| Formula | Symmetry | Method | Result |
|---|---|---|---|
| PbSnTeSe | R3m, rhombohedral | r2SCAN+rVV10 | volume of the unit cell (hexagonal axes, Z = 3) 364.0 Å³ |
| Sc$_2$N$_3$ | P$\bar{3}$m1, trigonal | PBEsol | volume of the unit cell (5 atoms) 56.68 Å³ |
| Ag4BrCl6 | Cm | r2SCAN+rVV10 | volume of the unit cell (22 atoms) 554.2 Å³ |
| copper(I) tetrabromoaluminate (CuAlBr$_4$) | Cmmm, orthorhombic | LDA | volume of the unit cell (12 atoms) 277.5 Å³ |
| AlTi2O5 | Cmcm | r2SCAN | volume of the unit cell 346.9 Å³; number of formula units Z 4; volume per atom 10.84 Å³ |
| MgHgS2 | P-4m2 | PET-OMAD-S (machine-learned potential) | volume of the unit cell (4 atoms) 95.22 Å³ |
| YAg$_2$ScSe$_4$ | P2/m, monoclinic | r2SCAN | volume of the unit cell 185.0 Å³; number of atoms in the cell 8 |
| B4As3P | Pmc21 | r2SCAN | volume of the unit cell 420.5 Å³; number of formula units Z 4; volume per atom 13.14 Å³ |
| ScAlB4 | Immm | r2SCAN | volume of the unit cell (Z = 2) 111.7 Å³ |
| C$_4$H$_9$NO$_3$ | P2$_1$2$_1$2$_1$, orthorhombic | rVV10 | volume of the unit cell (Z = 4) 527.3 Å³ |
| KAg$_2$SbS$_4$ | I$\bar{4}$2m, tetragonal | PBEsol | volume of the unit cell (Z = 2) 395.0 Å³ |
| Pb$_2$Nb$_2$O$_3$(SeO$_3$)$_4$ | C2/c, monoclinic | B3LYP | volume of the unit cell (92 atoms) 1529 Å³ |